Cu6Ti3Zr4 (R-3m) was studied in r²SCAN, where its magnetic moment equals 0.00 Bohr magnetons per atom.
Within r²SCAN, KCrAs2Se7 (C2) is found to have a magnetic moment of 0.00 Bohr magnetons per atom.
Within r²SCAN, TiOSe (R-3m) is found to have a magnetic moment of 0.00 Bohr magnetons per atom.
Within r2SCAN+U, Co3LiO6 (C2/m) is found to have a magnetic moment of 0.00 Bohr magnetons per atom.
Within r2SCAN+rVV10, Rb4AuCl3 (P4/mmm) is found to have a magnetic moment of 0.00 Bohr magnetons per atom.
Within r²SCAN, MgRu2Al2 (I4/mmm) is found to have a magnetic moment of 0.00 Bohr magnetons per atom.
Li3MnSnP3 (Pmmn) was studied in r²SCAN, where its magnetic moment equals 0.00 Bohr magnetons per atom.
Within r²SCAN, CrRb2I6O18 (P-1) is found to have a magnetic moment of 0.07 Bohr magnetons per atom.
Within r²SCAN, AlRhNbLi (P4/nmm) is found to have a magnetic moment of 0.00 Bohr magnetons per atom.
NiNbScC3 (P4/nmm) was studied in r²SCAN, where its magnetic moment equals 0.00 Bohr magnetons per atom.
Within GGA-PBEsol, Be2CuLi (Fm-3m) is found to have a magnetic moment of 0.00 Bohr magnetons per atom.
Within r2SCAN+rVV10, NbNaF6 (Fm-3m) is found to have a magnetic moment of 0.00 Bohr magnetons per atom.
Within r2SCAN+U, CuNiMn3O8 (R3m) is found to have a magnetic moment of 0.00 Bohr magnetons per atom.
FeO2H (P2_12_12_1) was studied in GGA-PBE, where its magnetic moment equals 0.00 Bohr magnetons per atom.
C54 TiSi2 (Fddd) was studied in rev-vdW-DF2, where its magnetic moment equals 0.00 Bohr magnetons per atom.
Within r2SCAN+D4, PSBr (Ama2) is found to have a magnetic moment of 0.00 Bohr magnetons per atom.
Cr5Fe3S12 (P1) was studied in r²SCAN, where its magnetic moment equals 0.50 Bohr magnetons per atom.
AlCuSi2P4 (I-4) was studied in r²SCAN, where its magnetic moment equals 0.00 Bohr magnetons per atom.
CoMoB (Pnma) was studied in r2SCAN+rVV10, where its magnetic moment equals 0.00 Bohr magnetons per atom.
Na4AuSb2 (R-3m) was studied in r2SCAN+rVV10, where its magnetic moment equals 0.00 Bohr magnetons per atom.
Within r²SCAN, Nb3S7 (P-3) (remark: the magnetic order is undecided) is found to have a magnetic moment of 0.00 Bohr magnetons per atom.
Li2Ti4N5 (P-3m1) was studied in GGA-PBEsol, where its magnetic moment equals 0.00 Bohr magnetons per atom.
Within GGA-PBE, TaTi (Pm-3m) is found to have a magnetic moment of 0.00 Bohr magnetons per atom.
Hf3CuH4 (P4/mmm) was studied in r²SCAN, where its magnetic moment equals 0.00 Bohr magnetons per atom.
Hf2ON2 (Immm) was studied in r²SCAN, where its magnetic moment equals 0.00 Bohr magnetons per atom.
Al2OsRu (Fm-3m) was studied in r²SCAN, where its magnetic moment equals 0.00 Bohr magnetons per atom.
Measurements on PtFe3 (Pm-3m) find a saturation moment per atom of 2.2 μB (Cu3Au (L1_2) type, ordered, extrapolated to 0 K, magnetization). Within r²SCAN, L12 PtFe3 is found to have a magnetic moment of 2.34 Bohr magnetons per atom.
Within r2SCAN+D4, Hg2AgAsI2 (I-42d) is found to have a magnetic moment of 0.00 Bohr magnetons per atom.
Al2YSi2 (P4/mmm) was studied in r²SCAN, where its magnetic moment equals 0.00 Bohr magnetons per atom.
SrCu2Sn2 (C2/m) was studied in r²SCAN, where its magnetic moment equals 0.00 Bohr magnetons per atom.
ZrGa2Cl6 (Fm-3m) was studied in r2SCAN+D4, where its magnetic moment equals 0.00 Bohr magnetons per atom.
Within r2SCAN+rVV10, Ga2Ra3O5Br2 (I4/mmm) is found to have a magnetic moment of 0.00 Bohr magnetons per atom.